Calculated properties

ThHTeI [R3m] (at a temperature of 300 K) was studied in r2SCAN+rVV10, where its ω at 50% κph accumulation (100 nm grains) equals 50 1/cm and its ω at 90% κph accumulation (100 nm grains) equals 94 1/cm.

Within DFT-r2SCAN, suolunite (Ca₂Si₂O₅(OH)₂·H₂O) (at a temperature of 300 K) is found to have an ω at 90% κph accumulation (100 nm grains) of 255 1/cm.

Within r2SCAN+rVV10, Ba₃MgUS₆ (barium magnesium uranium sulfide) [R3̄c] (at a temperature of 600 K) is found to have an ω at 50% κph accumulation (100 nm grains) of 42 1/cm and an ω at 90% κph accumulation (100 nm grains) of 111 1/cm.

Ca2Mg(PO4)2·2H2O [P-1] (at 600 K) was studied in DFT-r2SCAN, where its ω at 50% κph accumulation (100 nm grains) equals 93 1/cm and its ω at 90% κph accumulation (100 nm grains) equals 302 1/cm.

CsMnAs (cesium manganese arsenide) [P4/nmm] (at a temperature of 300 K) was studied in r2SCAN+rVV10, where its ω at 50% κph accumulation (100 nm grains) equals 53 1/cm and its ω at 90% κph accumulation (100 nm grains) equals 125 1/cm.

Within r2SCAN+rVV10, BaP (barium phosphide) [Pbca] (at a temperature of 600 K) is found to have an ω at 50% κph accumulation (100 nm grains) of 42 1/cm and an ω at 90% κph accumulation (100 nm grains) of 82 1/cm.

LiDyP₄O₁₂ [C2/c] (at a temperature of 300 K) was studied in DFT-r2SCAN, where its ω at 50% κph accumulation (100 nm grains) equals 63 1/cm and its ω at 90% κph accumulation (100 nm grains) equals 331 1/cm.

Cu₂MgSnSe₄ (copper magnesium tin selenide) [P4̄2m] (at a temperature of 300 K) was studied in DFT-r2SCAN, where its ω at 50% κph accumulation (100 nm grains) equals 46 1/cm and its ω at 90% κph accumulation (100 nm grains) equals 84 1/cm.

Na2CdTeS [P3m1] (at 300 K) was studied in r2SCAN+rVV10, where its ω at 50% κph accumulation (100 nm grains) equals 41 1/cm and its ω at 90% κph accumulation (100 nm grains) equals 148 1/cm.

CsV₃O₈ (cesium vanadium oxide) [P2₁/m] (at a temperature of 600 K) was studied in DFT-r2SCAN, where its ω at 50% κph accumulation (100 nm grains) equals 57 1/cm and its ω at 90% κph accumulation (100 nm grains) equals 571 1/cm.

LiScP₂O₇ [P2₁] (at a temperature of 600 K) was studied in DFT-r2SCAN, where its ω at 50% κph accumulation (100 nm grains) equals 64 1/cm and its ω at 90% κph accumulation (100 nm grains) equals 307 1/cm.

intermetallic Zr₂Pt₂GaBi [I4̄2d] (at a temperature of 300 K) was studied in DFT-r2SCAN, where its ω at 50% κph accumulation (100 nm grains) equals 59 1/cm and its ω at 90% κph accumulation (100 nm grains) equals 119 1/cm.

FeAl(BO3)2 [R-3] (at 300 K) was studied in r2SCAN+U, where its ω at 50% κph accumulation (100 nm grains) equals 163 1/cm and its ω at 90% κph accumulation (100 nm grains) equals 362 1/cm.

Within r2SCAN+U, Ba₃CaFe₂O₉ (barium calcium iron oxide) [P6₃/mmc] (at a temperature of 300 K) is found to have an ω at 50% κph accumulation (100 nm grains) of 73 1/cm and an ω at 90% κph accumulation (100 nm grains) of 307 1/cm.

In2(HPO3)3 [P63/m] (at 300 K) was studied in DFT-r2SCAN, where its ω at 50% κph accumulation (100 nm grains) equals 41 1/cm and its ω at 90% κph accumulation (100 nm grains) equals 97 1/cm.

Within DFT-r2SCAN, Sr₂CuO₂F₂ [I4/mmm] (at a temperature of 600 K) is found to have an ω at 50% κph accumulation (100 nm grains) of 98 1/cm and an ω at 90% κph accumulation (100 nm grains) of 279 1/cm.

Within DFT-r2SCAN, Ba₃Sc₂O₅F₂ [I4/mmm] (at a temperature of 300 K) is found to have an ω at 50% κph accumulation (100 nm grains) of 97 1/cm and an ω at 90% κph accumulation (100 nm grains) of 350 1/cm.

AgAlSiS₄ [I4̄] (at a temperature of 600 K) was studied in DFT-r2SCAN, where its ω at 50% κph accumulation (100 nm grains) equals 41 1/cm and its ω at 90% κph accumulation (100 nm grains) equals 240 1/cm.

CuCo2(PO4)2 [P-1] (at 300 K) was studied in r2SCAN+U, where its ω at 50% κph accumulation (100 nm grains) equals 85 1/cm and its ω at 90% κph accumulation (100 nm grains) equals 189 1/cm.

Within r2SCAN+rVV10, TaOBr₃ [C2/m] (at a temperature of 600 K) is found to have an ω at 50% κph accumulation (100 nm grains) of 116 1/cm and an ω at 90% κph accumulation (100 nm grains) of 716 1/cm.

Within DFT-r2SCAN, SrRuO₃ (strontium ruthenium oxide) [C2/m] (at a temperature of 300 K) is found to have an ω at 50% κph accumulation (100 nm grains) of 116 1/cm and an ω at 90% κph accumulation (100 nm grains) of 282 1/cm.

Hf5Te4 [I4/m] (at 600 K) was studied in DFT-r2SCAN, where its ω at 50% κph accumulation (100 nm grains) equals 47 1/cm and its ω at 90% κph accumulation (100 nm grains) equals 114 1/cm.

Ca₂(Se₂O₅)(SeO₃) [P1̄] (at a temperature of 300 K) was studied in DFT-r2SCAN, where its ω at 50% κph accumulation (100 nm grains) equals 44 1/cm and its ω at 90% κph accumulation (100 nm grains) equals 198 1/cm.

CmHCl2 [R3m] (at 600 K) was studied in r2SCAN+rVV10, where its ω at 50% κph accumulation (100 nm grains) equals 63 1/cm and its ω at 90% κph accumulation (100 nm grains) equals 115 1/cm.